When orthorhombic CsCaHfF<sub>7</sub> in Cmcm, No. 63 is calculated with r2SCAN, the unit-cell volume (Z = 4) is 672.8 Å³.